Simulation summary

Ge3Si3N8 in R3, -0.75% biaxial strain in the (0001) plane; GW (G0W0@r²SCAN); calculated VBM–CBM gap 5.11 eV
tetragonal Ce₂Ga₁₀Ni in I4/mmm; DFT (r2SCAN); calculated VBM–CBM gap 0.00 eV